Simulation summary

orthorhombic NbNiCu2 intermetallic (space group #59) by r2SCAN → electron-phonon coupling constant λ 0.418, electrons' mean free path at 300 K 4.400 nm